Computed values

r2SCAN predicts that AgKF$_{2}$ [I4$_{1}$/amd] has a calculated density of 4.58 g cm⁻³ and an E$_{coh}$ per atom of 3.40 eV atom⁻¹.